Computed values

Q: What does r2SCAN+rVV10 give for hexagonal Mn2FeSe3 [P6_3/mcm]?
A: The total magnetization per formula unit is 0.00 μ_B.

Q: What does M08-SO give for CdCl2-type CoCl2 [R-3m] (remark: other calculations of this phase find no net moment)?
A: The magnetic moment is 3.0 μB per formula unit.

Q: What does HSEsol give for vacancy-ordered double perovskite Cs2SnCl6 [Fm-3m]?
A: The total magnetization is 0.00 μB per formula unit.

Q: What does r2SCANh give for orthorhombic NaInTe2 [Ibam]?
A: The net moment per formula unit is 0.00 μB.